Simulation summary

## KNaNpO3 (P21/m)
r²SCAN+U results
nearest-neighbour bond length d(Np–O): 2.08 Å
nearest-neighbour bond length d(Na–O): 2.38 Å
nearest-neighbour bond length d(K–O): 2.63 Å

## Zn4CuBa (C2/m)
r2SCAN results
imaginary part of the dielectric constant due to interband transitions at 0.5 eV: 78
imaginary part of the dielectric constant due to interband transitions at 0.75 eV: 45
imaginary part of the dielectric constant due to interband transitions at 1 eV: 35
imaginary part of the dielectric constant due to interband transitions at 1.25 eV: 31
imaginary part of the dielectric constant due to interband transitions at 1.5 eV: 23
imaginary part of the dielectric constant due to interband transitions at 2 eV: 20

## GdS2H2Cl (P2_1/m)
r²SCAN+rVV10 results
E_hull: 0.0 meV atom⁻¹
E_coh: 4.09 eV/atom
density: 4.11 g/cm³

## Ga12PdSm2 (P4/nbm)
r2SCAN results
E_form: -0.46 eV/atom

## Ti6Si2P(11-21) (P-62m), terminated by TiP over Ti
r2SCAN results
workfunction: 3.64 eV

## RhGe contact to InAlP2(001)
r2SCAN results
interfacial energy σ: 0.80 J/m2

## Y2GeNbN5 (Cmc2_1)
r2SCAN results
band gap pressure coefficient: -1.0 meV/GPa
calculated volume deformation potential of the band gap a_V: 0.17 eV
calculated slope of the minimum direct gap vs. ln(V/V_0): 0.28 eV
K: 170 GPa

## InZnAsSe (R3m)
r²SCAN+rVV10 results
magnetic moment per atom: 0.00 μB/atom